a-SiO2/largely crystalline HfO2 with a dipole layer of mixed oxide, 50% Ge plus 50% Lu / r²SCAN (remark: a learned potential made the glass) / threshold voltage shift: -0.124 V / thickness increase: 2.583 angstrom / (E − E_crystalline oxide) per cation: 0.228 eV